Computed values

rhombohedral NaBa$_2$Pt$_3$ (R-3m, #166) / rev-vdW-DF2 / conventional cell volume (hexagonal axes, 18 atoms) 405.0 Å³
cubic Mn$_3$Pt (Pm-3n, #223) / LAK / volume of the unit cell 128.4 Å³ / number of atoms in the cell 8 / volume per atom 16.04 Å³
tetragonal RaLa$_2$Fe$_2$O$_7$ (I4/mmm, #139) / r2SCAN+U / cell volume V (24 atoms) 328.6 Å³
monoclinic RbLiCd$_3$O$_4$ (Cm, #8) / DFT-PBEsol / unit cell volume 275.3 Å³ / number of formula units Z 2 / volume per atom 15.29 Å³
triclinic Pb$_2$Al$_3$GaO$_8$ (P1, #1) / DFT (LDA) / cell volume 193.8 Å³ / number of formula units Z 1
tetragonal Cr$_5$B$_3$ (I4/mcm, #140) / MS2 / volume of the conventional unit cell (Z = 4) 288.0 Å³ / volume per atom 9.000 Å³
C10H10AgN2S8 (P-1) / HSE06+D3(BJ) / unit cell volume 803.0 Å³ / number of atoms in the cell 62
orthorhombic Ta$_2$W$_2$GeSi$_7$ (Imm2, #44) / DFT-PBE / unit cell volume 346.5 Å³ / number of formula units Z 2
orthorhombic Sc$_4$As$_3$Te (Cmmm, #65) / DFT-r2SCAN / unit cell volume 346.6 Å³ / number of atoms in the cell 16 / volume per atom 21.67 Å³
Ba6Mg23Si (Fm-3m) / DFT-r2SCAN / unit cell volume 3590 Å³ / number of atoms in the cell 120
rhombohedral Al$_5$P$_3$As$_2$ (R3m, #160) / DFT-PBEsol / unit-cell volume (hexagonal axes) 641.4 Å³ / number of formula units Z 3 / volume per atom 21.38 Å³
tetragonal FeSb$_2$ (I4/mcm, #140) / DFT-r2SCAN / unit-cell volume (12 atoms) 246.5 Å³
ZrTiO4 (I-4m2) / PET-MAD-S 1.6 (machine-learned potential) / unit cell volume 154.2 Å³ / number of atoms in the cell 12
NaMn2AsSe (P4mm) / DFT-r2SCAN / unit cell volume (Z = 1) 121.8 Å³
orthorhombic Pd$_2$GeSi (Pmn2$_1$, #31) / DFT (LDA) / unit cell volume 119.4 Å³ / number of formula units Z 2
monoclinic NaTl$_3$Pu$_2$Se$_6$ (C2/m, #12) / r2SCAN+rVV10 / conventional cell volume 690.7 Å³ / number of formula units Z 2 / volume per atom 28.78 Å³
monoclinic PrDyO$_2$(OH)$_2$ (Pm, #6) / DFT-r2SCAN / unit cell volume (8 atoms) 95.76 Å³ / volume per atom 11.97 Å³
tetragonal TlNaS (P4/nmm, #129) / DFT (LDA) / cell volume V (Z = 2) 138.9 Å³ / volume per atom 23.15 Å³
rhombohedral InAu$_3$O$_2$ (R-3m, #166) / DFT-PBEsol / cell volume V (hexagonal axes, Z = 3) 338.4 Å³ / volume per atom 18.80 Å³
trigonal Pt$_3$Bi$_4$Te$_2$ (P31m, #157) / r2SCAN+rVV10 / unit cell volume (9 atoms) 237.4 Å³
trigonal Ba$_6$NiAu (P-31c, #163) / PET-OMAD-S (machine-learned potential) / volume of the unit cell (16 atoms) 748.0 Å³ / volume per atom 46.75 Å³
Sr2CaCo3Si6 (C2/m) / DFT-PBEsol / volume of the conventional unit cell 424.1 Å³ / number of atoms in the cell 24
orthorhombic NbNi (Pmma, #51) / DFT (LDA) / unit-cell volume (4 atoms) 53.87 Å³
monoclinic MgSnAsP (Cc, #9) / DFT-r2SCAN / unit cell volume (Z = 4) 420.6 Å³